DFT results

r²SCAN+rVV10 run on BiIn2Se4 (I4/m) finished: In 5p orbital occupancy per atom = 1.6, Se 4p orbital occupancy per atom = 4.5, VBM-referenced center of mass of the occupied Se 4p partial DOS = -2.35 eV
PET-OMAD-S (machine-learned potential) run on hafnium indium aluminum carbide Hf₂InAlC (P4/mmm) finished: VRH shear modulus G = 69.36 GPa, VRH-averaged elastic modulus E = 178.5 GPa, elastic modulus C11 = 291.8 GPa, elastic modulus C12 = 65.01 GPa, elastic modulus C13 = 84.40 GPa, elastic modulus C33 = 212.0 GPa
r2SCAN meta-GGA run on Hf-Ti-Mo-Ir compound Hf₂Ti₂MoIr₃ (I-4m2), (001) biaxial strain, ε∥ = +1%, ε⊥ = 0 finished: average nearest-neighbor distance = 2.773 Å, shortest Ti–neighbor distance in the first coordination shell = 2.772 Å, longest Ti bond length in the first coordination shell = 3.240 Å
r²SCAN+rVV10 run on Pt-Ni compound PtNi₃ (R-3m), (10-10) surface plane, 6.0 Å slab finished: calculated bandgap = 0.00 eV
r2SCAN meta-GGA run on U₆CN₅ (C2/m) finished: magnetization M = 0.00 μB/atom
r2SCAN meta-GGA run on Pd-Ti-In compound Pd₂TiIn (P6₃/mmc) finished: palladium 4d density of states at the Fermi energy per eV per palladium atom = 0.12, titanium 3d density of states at the Fermi energy per eV per titanium atom = 0.62, indium 5s density of states at the Fermi energy per eV per indium atom = 0.013, indium 5p density of states at the Fermi energy per eV per indium atom = 0.24
r²SCAN+U run on magnesium nickel tungsten oxide MgNiW₂O₈ (P1) (remark: Some of its fitted couplings may be false, so none of these values can be relied on) finished: mean-field ordering temperature = 13 K, Weiss temperature = -12 K, spin-wave bandwidth = 3.8 meV, max. magnon speed = 2.8 km s⁻¹
r2SCAN meta-GGA run on lithium barium palladium germanide LiBaPd₂Ge₂ (P-3m1) finished: germanium electric field gradient (Vzz) = -2.83 ×10²¹ V/m², (Vxx − Vyy)/Vzz at the Ge site = 0.00, size of the Ge NMR quadrupolar coupling CQ = 13.4 MHz, highest nuclear quadrupole resonance frequency of germanium = 2.23 MHz
HSE06 hybrid DFT run on PbBiO(PO₄) (P-1) finished: ε_inf = 3.90, index of refraction = 1.97, linear birefringence = 0.059, below-bandgap Fresnel reflectance = 0.107, high-frequency polarizability α∞ = 14.3 Å³ per formula unit
r2SCAN meta-GGA run on sodium thallium copper fluoride NaTlCu₂F₈ (I422) finished: electron effective mass = 12.00 m₀
r2SCAN meta-GGA run on yttrium gold telluride Y₄AuTe (Pnma) finished: Y 4d orbital occupancy per atom = 2.1, occupied Y 4d band center relative to the Fermi level = -1.70 eV, Au 5d orbital occupancy per atom = 9.5, occupied Au 5d band center relative to the Fermi level = -5.29 eV, Te 5s orbital occupancy per atom = 1.6, occupied Te 5s band center relative to the Fermi level = -12.51 eV
r²SCAN+U run on potassium copper cobalt fluoride K₃Cu₂CoF₉ (P4/mmm) finished: F 2p orbital occupancy per atom = 5.8, VBM-referenced center of mass of the occupied F 2p partial DOS = -3.79 eV
DFT (PBEsol) run on NbMoS₂Se₂ (P-1), neutral Nb vacancy, 24-site supercell (remark: doubtful: the average over energy may be far from the value at the Fermi level itself, and can even change the other way) finished: N(E) within ~0.4 eV of EF = 0.442 states/eV per atom
r2SCAN meta-GGA run on Rb2U3RuO12 (R-3m) finished: electron effective mass = 3.60 m₀
PET-MAD-S 1.6+D3(BJ) (machine-learned potential) run on Ba₂ZnSeO₆ (Fm-3m), ε_biax = +2.4% in the (001) plane finished: ΔE vs. the undeformed cell = 6.120 meV/atom, mean in-plane stress σ∥ (positive = tensile) = 2.538 GPa
HSE06 hybrid DFT run on magnesium manganese arsenide Mg₆MnAs₂ (P-62m), P-62m chemical order, 42% hetero-pairs (remark: not the ground state) finished: calculated bandgap = 0.00 eV
r²SCAN+rVV10 run on Ta2NiS6 (C2/m) finished: interlayer slip barrier per unit area = 4.37 meV/Å^2, interlayer slip barrier (harder-to-shear interface if there are two) = 4.37 meV/Å^2
PET-OMat-S (machine-learned potential) run on Bi2Ti4O11 (C2/m), -1% biaxial strain in the (001) plane finished: lowest ω_opt(Γ) (< 0 if imaginary) = 17.62 cm-1
HSE06 hybrid DFT run on thortveitite-type In₂Si₂O₇, In antisite on the Si site (remark: further charges may be stable) finished: (0/-) charge transition level above the VBM = 1.32 eV, (0/-) charge transition level below the CBM = 3.40 eV
r2SCAN meta-GGA run on beta-BiTaO₄ finished: hole Fröhlich coupling constant = 3.11, stabilisation energy of the hole polaron = 222 meV, ⟨ħω_LO⟩ = 68 meV
r2SCAN meta-GGA run on Ti-Rh compound Ti₃Rh (Pm-3n), with the lattice vectors of Ti₃Au finished: average nearest-neighbor distance = 2.617 Å, average Rh-site bond length (12 nearest neighbors) = 2.843 Å
r²SCAN+rVV10 run on CuGaGeTe4 (I-4) finished: heat of formation = -0.21 eV/atom
r2SCAN meta-GGA run on stillwellite-type SrBPO₅, (10-10) surface plane, outermost layer O (out of SrPO), subsurface O, SrP (out of SrPO) and O, from the bulk band edges finished: surface ionization energy = 7.38 eV
the Bethe-Salpeter equation for an X-ray absorption spectrum (on r²SCAN's bands) run on Föppl-structure Li₂O₂ finished: BSE absorption cross-section at the first O K-edge peak = 5.69 Mb